With r2SCAN+rVV10, we obtain for Sc10O6Se9 in C2/m a volume of the unit cell of 887.5 Å³ and a number of atoms in the cell of 50.
Calculations on La2NbO7Y in #40 with SevenNet-0+D3(BJ) (machine-learned potential) yield a unit cell volume (Z = 4) of 628.7 Å³ and a volume per atom of 14.29 Å³.
Calculations on PbHgBe2Te4 in P3m1 with GGA-PBEsol yield a unit cell volume (8 atoms) of 233.3 Å³.
With DFT-LDA, we obtain for Cs2H6Sn in #164 a unit cell volume of 144.7 Å³ and a number of atoms in the cell of 9.
With GGA-PBEsol, we obtain for CdSeTe4Zn4 in #160 a volume of the unit cell (hexagonal axes) of 838.2 Å³, a number of formula units Z of 3 and a volume per atom of 27.94 Å³.
With r²SCAN, we obtain for CaN2Zr in #141 a cell volume V (Z = 4) of 210.6 Å³ and a volume per atom of 13.16 Å³.
Calculations on FeIrLaSi2 in #119 with MACE-MPA-0 (machine-learned potential) yield a unit cell volume (10 atoms) of 170.5 Å³ and a volume per atom of 17.05 Å³.
Calculations on Br2CsFGe in #11 with DFT-LDA yield a volume of the unit cell (Z = 2) of 269.0 Å³.
With GGA-PBEsol, we obtain for CSnTi3 in #221 a unit cell volume of 73.90 Å³ and a number of formula units Z of 1.
With r²SCAN, we obtain for Hg2MgSe5Zn2 in #119 a volume of the conventional unit cell of 520.0 Å³ and a number of formula units Z of 2.
Calculations on KGe (potassium germanide) in #15 with r²SCAN yield a conventional cell volume of 1040 Å³, a number of formula units Z of 16 and a volume per atom of 32.51 Å³.
Calculations on ZrGe (zirconium monogermanide) in #216 with r²SCAN yield a conventional cell volume of 229.3 Å³, a number of formula units Z of 4 and a volume per atom of 28.67 Å³.
With GGA-PBEsol, we obtain for monoclinic zirconia a conventional cell volume (Z = 4) of 139.8 Å³.
With GGA-PBE, we obtain for PrLa3Co8P8 in P4/mmm a unit cell volume (Z = 1) of 317.8 Å³.
Calculations on Mn2STe in #160 with SevenNet-l3i5 (machine-learned potential) yield a unit-cell volume (hexagonal axes) of 316.6 Å³ and a number of formula units Z of 3.
With r2SCAN+rVV10, we obtain for Li3O2PS2 in #7 a cell volume (Z = 2) of 220.8 Å³ and a volume per atom of 13.80 Å³.
Calculations on Au2CdS4Sn in #121 with SevenNet-0 (machine-learned potential) (remark: doubtful: it relaxed to a cell whose proportions differ from the given one's by over 8%) yield a volume of the unit cell of 406.5 Å³, a number of formula units Z of 2 and a volume per atom of 25.41 Å³.
With PET-OMat-S (machine-learned potential), we obtain for AuCoO2 in #194 a volume of the conventional unit cell of 89.61 Å³, a number of formula units Z of 2 and a volume per atom of 11.20 Å³.
With r2SCAN+rVV10, we obtain for O6Sn2Ta in #5 a unit-cell volume (Z = 8) of 902.2 Å³.
Calculations on GeHNi3 in #221 with r2SCAN+rVV10 yield a cell volume of 46.00 Å³, a number of formula units Z of 1 and a volume per atom of 9.200 Å³.
With r²SCAN, we obtain for FeCo4Ni5 in Cmmm a unit cell volume (Z = 2) of 215.2 Å³.
Calculations on AlGa2N3 in #156 with PET-OMat-S (machine-learned potential) yield a cell volume V (6 atoms) of 68.28 Å³.
With HSE, we obtain for BeSiN2 (beryllium silicon nitride) in #26 a conventional cell volume (8 atoms) of 66.00 Å³ and a volume per atom of 8.250 Å³.
Calculations on MnAu7 in Fm-3m with r²SCAN yield a cell volume V of 555.8 Å³ and a number of formula units Z of 4.
With MS2, we obtain for CuGaMg2S4 in #121 a conventional cell volume of 331.7 Å³ and a number of formula units Z of 2.
With PBE+D3, we obtain for As2CaGaLi in #156 a unit cell volume (Z = 1) of 105.4 Å³ and a volume per atom of 21.09 Å³.
With r2SCAN+rVV10, we obtain for CdIn2SnP4 in I-42m a unit-cell volume of 405.6 Å³ and a number of atoms in the cell of 16.
With r²SCAN, we obtain for Ca2GaPd2 in #15 a volume of the conventional unit cell of 425.8 Å³ and a number of formula units Z of 4.
Calculations on Cs2SrAu4 in Pbam with GGA-PBE yield a volume of the conventional unit cell of 571.8 Å³ and a number of formula units Z of 2.
With r2SCAN+U, we obtain for BiMnNiO6Tl in #2 a cell volume V (Z = 2) of 226.0 Å³ and a volume per atom of 11.30 Å³.
Calculations on NaSrFeF6 in P212121 with GGA-PBEsol yield a unit cell volume of 520.9 Å³ and a number of formula units Z of 4.
Calculations on ZnSiP2 (zinc silicon phosphide) in #33 with GGA-PBEsol yield a unit cell volume (16 atoms) of 299.6 Å³ and a volume per atom of 18.72 Å³.